Simulation summary

Task: estimate the r2SCAN+rVV10 result for orthorhombic Ac3S4 [Pnma].
Answer: max. atomic moment 0.06 μB, volume magnetization μ0M 0.00 T and modulus of the electron spin polarization P(EF) 0.00 %

Task: estimate the r²SCAN result for TiFeSb [F-43m].
Answer: max. atomic moment 2.04 μB, volume magnetization μ0M 0.21 T and modulus of the electron spin polarization P(EF) 84 %

Task: estimate the r²SCAN result for rhombohedral Ta3Co5 [R-3m].
Answer: max. atomic moment 1.62 μB, volume magnetization μ0M 0.88 T, modulus of the electron spin polarization P(EF) 18 % and lowest energy among non-FM spin configurations, referenced to FM 12 meV per magnetic atom

Task: estimate the r2SCAN+rVV10 result for orthorhombic technetium(III) bromide [Pmmn].
Answer: max. atomic moment 1.01 μB, volume magnetization μ0M 0.00 T and lowest energy among non-FM spin configurations, referenced to FM -33 meV per magnetic atom

Task: estimate the r²SCAN result for Fe3SnSi [P4/nmm] (remark: the magnetic order is undecided).
Answer: max. atomic moment 2.75 μB, volume magnetization μ0M 0.00 T, modulus of the electron spin polarization P(EF) 0.00 % and lowest energy among non-FM spin configurations, referenced to FM -1 meV per magnetic atom

Q: What does r²SCAN give for tetragonal TaFePd6 [P4/mmm]?
A: The max. atomic moment is 3.60 μB, the volume magnetization μ0M is 0.00 T, the modulus of the electron spin polarization P(EF) is 0.00 % and the lowest energy among non-FM spin configurations, referenced to FM is -42 meV per magnetic atom.

Task: estimate the r²SCAN result for hexagonal Ba3InRu2O9 [P6_3/mmc].
Answer: max. atomic moment 1.37 μB, volume magnetization μ0M 0.00 T and lowest energy among non-FM spin configurations, referenced to FM -10 meV per magnetic atom

Task: estimate the r2SCAN+rVV10 result for hexagonal Ta5Se8 [P6_3/mmc].
Answer: max. atomic moment 0.80 μB, volume magnetization μ0M 0.06 T, modulus of the electron spin polarization P(EF) 53 % and lowest energy among non-FM spin configurations, referenced to FM 13 meV per magnetic atom